DFT results

formula	symmetry	case	theory	result	experiment
Ca₂Ta₂O₇	Fd3̄m	element: Ca	r2SCAN, harmonic	ratio of the lowest phonon gap's upper edge to its lower (1 if there is no gap) by r2SCAN 1.09; zero-point energy by r2SCAN 63.3 meV per atom; vibrational entropy at 298 K by r2SCAN 232 J/(mol K); mean frequency of Ca's vibrations by r2SCAN 181 cm⁻¹; mean force constant of Ca by r2SCAN 101 N/m; root-mean-square displacement of Ca along one axis at 0 K by r2SCAN 0.0535 Å	-
MgTiSb₂O₈	Cmmm	-	r2SCAN, harmonic	ratio of the lowest phonon gap's upper edge to its lower (1 if there is no gap) by r2SCAN 1; zero-point energy by r2SCAN 76.0 meV per atom; vibrational entropy at 298 K by r2SCAN 186 J/(mol K)	-
Zr7N6Cl2	P-3m1	-	r2SCAN+rVV10, harmonic	ratio of the lowest phonon gap's upper edge to its lower (1 if there is no gap) by r2SCAN 1.28; zero-point energy by r2SCAN 56.5 meV per atom; vibrational entropy at 298 K by r2SCAN 321 J/(mol K)	-
PtS	P4₂/m	-	r2SCAN, harmonic	ratio of the lowest phonon gap's upper edge to its lower (1 if there is no gap) by r2SCAN 1.93; zero-point energy by r2SCAN 45.3 meV per atom; vibrational entropy at 298 K by r2SCAN 55.0 J/(mol K)	PtS (cooperite, P42/mmc): standard entropy 55.1 J/(mol K) (298.15 K)
SbSe	Cmce	-	r2SCAN+D4, harmonic	ratio of the lowest phonon gap's upper edge to its lower (1 if there is no gap) by r2SCAN 1.17; zero-point energy by r2SCAN 21.4 meV per atom; vibrational entropy at 298 K by r2SCAN 88.0 J/(mol K)	-
YBe₂	Fd3̄m	-	r2SCAN, harmonic	ratio of the lowest phonon gap's upper edge to its lower (1 if there is no gap) by r2SCAN 1.26; zero-point energy by r2SCAN 50.4 meV per atom; vibrational entropy at 298 K by r2SCAN 71.4 J/(mol K)	-
Ba₂BiF₂	I4/mmm	-	r2SCAN+rVV10, harmonic	ratio of the lowest phonon gap's upper edge to its lower (1 if there is no gap) by r2SCAN 1.36; zero-point energy by r2SCAN 26.4 meV per atom; vibrational entropy at 298 K by r2SCAN 200.0 J/(mol K)	-
Sc2ZrN3	Immm	-	r2SCAN, harmonic	ratio of the lowest phonon gap's upper edge to its lower (1 if there is no gap) by r2SCAN 1.09; zero-point energy by r2SCAN 69.1 meV per atom; vibrational entropy at 298 K by r2SCAN 94.2 J/(mol K)	-
LaAuO₃	Pbcm	element: Au	r2SCAN, harmonic	ratio of the lowest phonon gap's upper edge to its lower (1 if there is no gap) by r2SCAN 1.13; zero-point energy by r2SCAN 57.1 meV per atom; vibrational entropy at 298 K by r2SCAN 119.0 J/(mol K); mean frequency of Au's vibrations by r2SCAN 153 cm⁻¹; mean force constant of Au by r2SCAN 473 N/m; root-mean-square displacement of Au along one axis at 0 K by r2SCAN 0.0287 Å	-
Ti₃O₄	I4/mmm	-	r2SCAN, harmonic	ratio of the lowest phonon gap's upper edge to its lower (1 if there is no gap) by r2SCAN 1.15; zero-point energy by r2SCAN 68.9 meV per atom; vibrational entropy at 298 K by r2SCAN 114.8 J/(mol K)	-
CoRhAs	Pnma	-	r2SCAN, harmonic	ratio of the lowest phonon gap's upper edge to its lower (1 if there is no gap) by r2SCAN 1; zero-point energy by r2SCAN 32.7 meV per atom; vibrational entropy at 298 K by r2SCAN 96.9 J/(mol K)	-
HgBeS2	I-42d	-	r2SCAN+rVV10, harmonic	ratio of the lowest phonon gap's upper edge to its lower (1 if there is no gap) by r2SCAN 1.41; zero-point energy by r2SCAN 50.0 meV per atom; vibrational entropy at 298 K by r2SCAN 114.4 J/(mol K)	-
BaGdCl₅	C2/c	-	harmonic phonons (r2SCAN, with PBEsol's Born charges)	ratio of the lowest phonon gap's upper edge to its lower (1 if there is no gap) by r2SCAN 1; zero-point energy by r2SCAN 26.3 meV per atom; vibrational entropy at 298 K by r2SCAN 267.4 J/(mol K); harmonic heat capacity at 298 K by r2SCAN 166.6 J/(mol K)	-
AsTe	Fm3̄m	-	r2SCAN+rVV10, harmonic	ratio of the lowest phonon gap's upper edge to its lower (1 if there is no gap) by r2SCAN 1; zero-point energy by r2SCAN 17.8 meV per atom; vibrational entropy at 298 K by r2SCAN 91.6 J/(mol K)	-
NaBiSe₂	R3̄m	-	r2SCAN+rVV10, harmonic	ratio of the lowest phonon gap's upper edge to its lower (1 if there is no gap) by r2SCAN 1; zero-point energy by r2SCAN 20.9 meV per atom; vibrational entropy at 298 K by r2SCAN 171.2 J/(mol K)	-
Cd₃BeTe₄	I4̄2m	-	r2SCAN+rVV10, harmonic	ratio of the lowest phonon gap's upper edge to its lower (1 if there is no gap) by r2SCAN 2.4; zero-point energy by r2SCAN 26.4 meV per atom; vibrational entropy at 298 K by r2SCAN 336.8 J/(mol K)	-